Computed values

| crystal | space group | method | remark | magnetic moment [μB per formula unit] |
|---|---|---|---|---|
| Bi1 Sc5 | Cmmm | r²SCAN | - | 3.50 |
| Mn2 Pd8 S1 | P4/mmm | r²SCAN | - | 9.12 |
| Gd3InN | Pm-3m | r²SCAN | - | 21.93 |
| ZrSnSe4 | P-3m1 | r²SCAN | - | 0.00 |
| TbSnO3Cl | C2/m | HSE06 | 4f moments left out | 0.00 |
| La1 Se4 Y3 | P6_3/mmc | r2SCAN+rVV10 | - | 0.00 |
| Cu2 Li1 Se4 Ta1 | I-42m | vdW-DF-cx | - | 0.00 |
| F6 Ir1 Sr1 | Fm-3m | r²SCAN | - | 1.00 |
| K2AgCuF6 | I4/mmm | r²SCAN | - | 0.00 |
| Cu1 Li1 Ni3 O8 | R-3m | r2SCAN+U | - | 0.00 |
| Ga3 Ru1 Y1 | Pm-3m | r2SCAN+rVV10 | - | 0.00 |
| Ni8 Pt1 | I4/mmm | r²SCAN | - | 6.54 |
| Ga1 Hf4 N2 | P6_3/mmc | r²SCAN | - | 0.00 |
| CoCrF6 | R-3 | MVS | not the ground state | 6.28 |
| Mg5RhPd5Bi | P4/nmm | r²SCAN | - | 0.00 |
| Mg30 Mn1 O32 Zn1 | P4/mmm | r2SCAN+U | the magnetic order is undecided | 5.00 |